## Mg17YBa [R3m]
r²SCAN results
principal component of the electric field gradient at the barium site: -0.70 ×10²¹ V/m²
η of the EFG at Ba: 0.00
abs(C_Q) for Ba: 3.97 MHz
position of the highest-frequency peak in the barium NQR spectrum: 1.99 MHz
principal component of the electric field gradient at the yttrium site: 0.05 ×10²¹ V/m²
η of the EFG at Y: 0.00

## Cu4Tb3Ge4 [Immm]
r²SCAN results
principal component of the electric field gradient at the copper site: -1.74 ×10²¹ V/m²
η of the EFG at Cu: 0.72
abs(C_Q) for Cu: 9.25 MHz
position of the highest-frequency peak in the copper NQR spectrum: 5.02 MHz

## K3VO2S2 [P21/c]
r²SCAN results
principal component of the electric field gradient at the vanadium site: -3.98 ×10²¹ V/m²
η of the EFG at V: 0.85
abs(C_Q) for V: 5.00 MHz
position of the highest-frequency peak in the vanadium NQR spectrum: 0.989 MHz

## Ga3Pt4ZrCa2 [P-4m2]
r²SCAN results
principal component of the electric field gradient at the calcium site: 1.14 ×10²¹ V/m²
η of the EFG at Ca: 0.23
abs(C_Q) for Ca: 1.12 MHz
position of the highest-frequency peak in the calcium NQR spectrum: 0.239 MHz
principal component of the electric field gradient at the zirconium site: 4.31 ×10²¹ V/m²
η of the EFG at Zr: 0.00

## barium cobalt vanadate [R-3]
r²SCAN+U results
principal component of the electric field gradient at the barium site: 2.15 ×10²¹ V/m²
η of the EFG at Ba: 0.00
abs(C_Q) for Ba: 12.3 MHz
position of the highest-frequency peak in the barium NQR spectrum: 6.13 MHz
principal component of the electric field gradient at the cobalt site: 10.3 ×10²¹ V/m²
η of the EFG at Co: 0.00

## Be4Cu3Co [P4/mmm]
r²SCAN results
principal component of the electric field gradient at the cobalt site: 1.00 ×10²¹ V/m²
η of the EFG at Co: 0.00
abs(C_Q) for Co: 10.2 MHz
position of the highest-frequency peak in the cobalt NQR spectrum: 2.18 MHz

## Au2ScSr [P4/mmm]
r²SCAN results
principal component of the electric field gradient at the strontium site: -7.45 ×10²¹ V/m²
η of the EFG at Sr: 0.00
abs(C_Q) for Sr: 54.9 MHz
position of the highest-frequency peak in the strontium NQR spectrum: 9.16 MHz
principal component of the electric field gradient at the scandium site: 1.49 ×10²¹ V/m²
η of the EFG at Sc: 0.00

## URaS3 [Pnma]
r²SCAN+rVV10 results
principal component of the electric field gradient at the radium site: -8.40 ×10²¹ V/m²
η of the EFG at Ra: 0.85

## ordered ScHf0.25Zr0.75 [Pmn21]
r²SCAN results
principal component of the electric field gradient at the hafnium site: 8.21 ×10²¹ V/m²
η of the EFG at Hf: 0.80
abs(C_Q) for Hf: 669 MHz
position of the highest-frequency peak in the hafnium NQR spectrum: 134 MHz

## InCuIr2B [P4/mmm]
r²SCAN results
principal component of the electric field gradient at the copper site: -1.18 ×10²¹ V/m²
η of the EFG at Cu: 0.00
abs(C_Q) for Cu: 6.25 MHz
position of the highest-frequency peak in the copper NQR spectrum: 3.13 MHz
principal component of the electric field gradient at the indium site: -7.79 ×10²¹ V/m²
η of the EFG at In: 0.00

## GaCu6PtBa2 [R-3m]
r²SCAN results
principal component of the electric field gradient at the barium site: -4.71 ×10²¹ V/m²
η of the EFG at Ba: 0.00
abs(C_Q) for Ba: 26.9 MHz
position of the highest-frequency peak in the barium NQR spectrum: 13.4 MHz
principal component of the electric field gradient at the copper site: -5.70 ×10²¹ V/m²
η of the EFG at Cu: 0.45

## TiLiCs2Sb2 [Ibam]
r²SCAN+rVV10 results
principal component of the electric field gradient at the cesium site: -1.58 ×10²¹ V/m²
η of the EFG at Cs: 0.02
abs(C_Q) for Cs: 0.131 MHz
position of the highest-frequency peak in the cesium NQR spectrum: 0.028 MHz
principal component of the electric field gradient at the lithium site: 0.091 ×10²¹ V/m²
η of the EFG at Li: 0.90